Computed values

crystal; space group; case; functional; remark; result; lab value
La3YAl4S12; Pm; -; DFT-PBEsol; without LO-TO splitting; highest phonon wavenumber at q = 0 (without LO–TO splitting) 374 cm-1; -
cubic SrF2(110) on top of cubic CsPbCl3(110); -; -; r2SCAN+rVV10 with HSE06 band edges; -; "valence band lineup (film measured from the substrate) -4.70 eV; conduction band lineup (film measured from the substrate) 2.82 eV"; -
CoPt7; Fm-3m; (100) surface, outermost layer 4 Pt, subsurface CoPt3 and, on the other side, outermost layer CoPt3, subsurface 4 Pt; DFT (r2SCAN); -; "average surface energy of the two slab faces 2.14 J/m^2; average isotropic surface stress (positive = tensile) 3.0 N/m"; -
CsRbK2Sr4Bi4; I4mm; -0.8% biaxial strain in the (001) plane; DFT (r2SCAN); -; volume 47.4 Å^3/atom; -
VxIr1−xO2 (x = 0.5); P4_2/mnm; chemically disordered alloy; r2SCAN+U; -; "mixing energy 12.7 meV per atom; regular solution parameter Ω 0.152 eV per shared site; net spin moment m_s 0.25 μB/atom; density ρ 8.27 g cm⁻³; excess volume over the linear Vegard interpolation between end members 0.4 %"; -
Al5As2Sb3; R-3m; -; DFT-PBEsol; -; lowest zone-center optical phonon frequency (negative if imaginary) 48.13 cm-1; -
CdSnAs2; R-3m; -; r2SCAN+rVV10; -; "density ρ 7.04 g cm⁻³; ΔE vs. competing phases 133 meV per atom; cohesion energy 2.78 eV per atom; electronic density of states at the Fermi level N(E_F) 0.54 per eV per atom"; CdSnAs2 (chalcopyrite, I-42d): density = 5.72 g/cm³
FeCo10Ni; Pmm2; -; hybrid DFT (HSE06); doubtful: the cell isn't fully relaxed; volume 11.8 Å^3/atom; -
IrNi2AgO6; R3; Se_O defect (4-fold site), 1 in 24; DFT (LDA); -; "DOS within ~0.4 eV of E_F 0.674 states/eV per atom; DOS spin polarization near E_F -11.08 %; net spin magnetisation per cell 4.66 μ_B; largest local magnetic moment (spin contribution) 1.067 μ_B"; -
Zr4AuGaC2; P-6m2; -; DFT (r2SCAN); -; "bare Drude plasma energy 3.71 eV; minimum unscreened ħω_p over polarizations 2.28 eV; lowest-energy plasmon 14.48 eV; α_s (opaque sample) 47 %; light transmittance τ_v of a 10 nm layer 34 %; hyperbolic window width 0.00 eV"; -
CdHgZnS3; Imm2; -; DFT (r2SCAN); -; "lowest zone-center optical phonon frequency (negative if imaginary) 28.43 cm-1; mean phonon thermal conductivity κ_ph at a temperature of 300 K 1.810 W/(m K); average κ_L at 300 K (isotopically pure) 1.843 W/(m K)"; -
Mg3Ni4Ge4; Immm; -; DFT (r2SCAN); -; "principal EFG component V_zz at the Ni site -2.25 ×10²¹ V/m²; EFG asymmetry parameter η at the Ni site 0.38; size of the Ni NMR quadrupolar coupling C_Q 8.81 MHz; Ni NQR frequency ν_NQR (highest line) 4.51 MHz"; -